First-principles data

Zn$_2$FeSbO$_6$ in No. 146
functional: r2SCAN+U
magnetic moment: 0.00 μB per formula unit

CaY3ON3 in P4/mmm
functional: DFT-r2SCAN
magnetic moment: 0.00 μB per formula unit

Ba$_2$La$_3$Ti$_3$NbO$_{15}$ in No. 158
functional: DFT-r2SCAN
magnetic moment: 0.00 μB per formula unit

BN (boron nitride) in No. 38
functional: DFT-r2SCAN
magnetic moment: 0.00 μB per formula unit

Pt2TbSi2 in No. 139
functional: DFT (LDA)
remark: another spin order may be lower
magnetic moment: 5.86 μB per formula unit

CsLa$_2$Br$_4$Cl in No. 140
functional: DFT-r2SCAN
magnetic moment: 0.00 μB per formula unit

Zr$_3$C$_2$N in No. 164
functional: DFT-r2SCAN
magnetic moment: 0.00 μB per formula unit

WFe$_5$Al$_4$ in No. 123
functional: DFT-PBEsol
remark: other calculations of this phase find no net moment
magnetic moment: 1.35 μB per formula unit